crystal  space group  case  theory  cleavage energy [J/m2]
MoSeTe  Pmn21  2D sheet, 2L  rVV10  0.40
YCl3  C2/m  sheet, 1 layer  vdW-DF-cx  0.20